## CrAl₄Si₂ [#63]
r2SCAN meta-GGA results
magnetic moment: 0.00 μB/formula unit